Simulation summary

formula & symmetry & system & theory & remark & calculated bandgap energy [eV] & measured \\
\hline
Nb3TeI7 & P3m1 & sheet, 3 layers & LDA & doubtful: the gap is so narrow that the bands may be crossed or inverted & 0.05 & - \\
trigonal In$_{4}$NAs$_{3}$ & No. 156 & pressurized to 4.5 GPa & HSE & - & 0.00 & - \\
orthorhombic Rb$_{8}$AgAuBr$_{6}$ & No. 71 & - & r²SCANh & - & 2.99 & - \\
Co2Pt6Ni & Fmmm & (010) surface, 16.8 Å film & r²SCAN+rVV10 & - & 0.00 & - \\
natroxalate (Na$_{2}$C$_{2}$O$_{4}$) & - & - & HSE & - & 5.18 & - \\
CrCm2O6 & C2/c & - & r²SCAN & - & 1.28 & - \\
LiCu3Br4 & I-42m & - & HSE & - & 2.81 & - \\
cubic Bi$_{2}$Ru$_{2}$O$_{7}$ & No. 227 & - & r²SCAN & - & 0.00 & - \\
epsilon-Ti$_{2}$N & - & shear strain of +3% between the [110] and [001] directions & HSE & - & 0.00 & - \\
rhombohedral NaKSe & No. 166 & - & HSE & - & 2.21 & - \\
CuCo5S8 & F-43m & - & HSE & - & 0.00 & - \\
Na2SiO3 & Cmc21 & - & HSE & - & 5.81 & - \\
monoclinic Li$_{2}$CdMoF$_{8}$ & No. 12 & - & HSE & - & 2.25 & - \\
C17H17N3O3 & P-1 & - & r²SCAN+rVV10 & - & 3.03 & - \\
chalcopyrite BeSnAs$_{2}$ & No. 122 & - & r²SCANh & - & 1.45 & - \\
monoclinic Ba$_{5}$CaTe$_{6}$ & No. 12 & - & HSE & - & 2.27 & - \\
monoclinic Sn$_{2}$P$_{2}$Se$_{6}$ & No. 14 & based on the r²SCAN-rVV10 crystal structure & LC-ωPBE & - & 5.81 & band gap = 1.73 eV (single crystal) \\
tetragonal K$_{2}$SrSnTe$_{4}$ & No. 121 & uniaxial strain ε = -1.5% along [100] & HISS+SOC & - & 1.82 & - \\
trigonal AgMnSe$_{2}$ & No. 164 & (10$\bar{1}$0)-oriented surface, 13.0 Å thick layer & HSE & - & 0.00 & - \\
CaInCrF6 & P312 & on the lattice of CaInVF6 & GGA-PBEsol & - & 1.95 & - \\
Na3Ce3PaS8 & R-3m & - & HSE & - & 1.61 & - \\
monoclinic K$_{2}$SeS$_{4}$ & No. 5 & - & DD-RSH-CAM with spin-orbit coupling & - & 3.75 & - \\
Ir2O3 & Imma & - & r²SCAN & - & 0.00 & - \\
orthorhombic Ho$_{3}$Rh$_{3}$Ga$_{8}$ & No. 71 & - & r²SCAN & 4f levels left out & 0.00 & - \\
Mg4Au2Sn & R-3m & - & r²SCAN & - & 0.00 & - \\
PdAuCuIn & Pmmm & - & BLYP & - & 0.00 & - \\
AgCuAl4 & P3m1 & - & r²SCAN+D3(BJ) & - & 0.00 & - \\
orthorhombic Cs$_{2}$KNaOI$_{2}$ & No. 71 & -2.4% biaxial strain parallel to (001) & HSE & - & 2.86 & - \\
orthorhombic CaAu & No. 63 & - & HSE & - & 0.00 & - \\
trigonal ordered ZrNi$_{2}$Ga$_{0.5}$Al$_{0.5}$ & No. 164 & - & r²SCAN & - & 0.00 & - \\
monoclinic SrCaCdS$_{3}$ & No. 15 & - & M08-HX & - & 5.60 & - \\
tetragonal Y$_{2}$CuAu$_{3}$Ge$_{4}$ & No. 115 & - & r²SCAN & - & 0.00 & - \\